DFT-PBEsol predicts that Al$_{2}$SnS$_{4}$ (Cmcm, #63) has a conventional cell volume of 515.8 Å³ and a number of atoms in the cell of 28.